First-principles data

AgNCO (space group Cmcm, No. 63) by rev-vdW-DF2 (remark: doubtful: it relaxed to a cell whose proportions differ from the given one's by over 8%) -> volume of the conventional unit cell 246.7 Å³, number of formula units Z 4
Co2Ni3Si10 (space group I4/mmm, No. 139) by MACE-MPA-0 (machine-learned potential) -> volume of the conventional unit cell 396.2 Å³, number of formula units Z 2
In4NP2Sb (space group P3m1, No. 156) by DFT-PBEsol -> volume of the conventional unit cell (Z = 1) 197.8 Å³
Ca7La16BeSn8O48 (space group P1, No. 1) by DFT-r2SCAN -> volume of the conventional unit cell (Z = 1) 1144 Å³, volume per atom 14.30 Å³
LuFeB3C (space group Pbam, No. 55) by DFT-PBE -> volume of the conventional unit cell 210.2 Å³, number of atoms in the cell 24
CeSmN2 (space group R-3m) by DFT-r2SCAN -> volume of the conventional unit cell (hexagonal axes, Z = 3) 194.3 Å³
rock-salt YSe (space group Fm-3m) by DFT-r2SCAN -> volume of the conventional unit cell 191.0 Å³, number of atoms in the cell 8
Ca4NPTe (space group Cmcm, No. 63) by MACE-MPA-0 (machine-learned potential) -> volume of the conventional unit cell (Z = 4) 684.7 Å³